{"formula": "Ga₂VZn", "sg": "#123", "xc": "AM05", "net spin moment [μB per atom]": 0.10}